First-principles data

Crystal & Symmetry & Case & Theory & Result \\
\hline
NbWB4 & R3m & superlattice with 1/1 periodicity & MACE-MPA-0 (machine-learned potential) & E_form -0.50 eV atom⁻¹ \\
TlCaCrF6 & Imma & - & r2SCAN+U & E_form -3.20 eV atom⁻¹ \\
Ca3Pd3Zn & Cmcm & - & r2SCAN & E_form -0.69 eV atom⁻¹ \\
IrWSe5 & P-1 & - & r2SCAN+rVV10 & net spin moment 0.00 μ_B/atom \\
Ni3CrO4(SeO4)2 & P-1 & - & r2SCAN+rVV10 & crystal density 4.73 g/cm^3; energy above the convex hull of competing phases -3 meV atom⁻¹; cohesive energy 4.41 eV atom⁻¹ \\
ordered LaYP0.5Sb0.5Bi & P2/m & +2.4% isotropic strain within the (100) plane & LDA & density of electronic states g(E) within roughly 0.2 eV on either side of the Fermi level 0.170 states/eV per atom; strain-induced change in total energy 9.622 meV atom⁻¹; mean in-plane normal stress in the tension-positive convention 2.145 GPa \\
ZnAu2F8 & C2/m & - & r2SCAN+rVV10 & in-plane effective electron mass m*_e,∥ 0.85 m₀; density of states effective mass for electrons 2.6 m₀; N_c at room temperature 1.1e+20 per cm³; energy separation between the two lowest conduction bands 0.07 eV; hole effective mass 3.4 m₀; in-plane hole effective mass 13 m₀ \\
PdAu3Al & C2/m & - & r2SCAN & DOS at E_F with SOC 0.28 per eV per atom \\